First-principles data

| Formula | Space group | Theory | Result |
|---|---|---|---|
| ScC | P6̄m2, #187 | GGA-PBEsol | total magnetic moment 0.00 μB/formula unit |
| ScBe₃AlC₃ | R3m, #160 | r2SCAN meta-GGA | magnetic moment per formula unit 0.00 μB |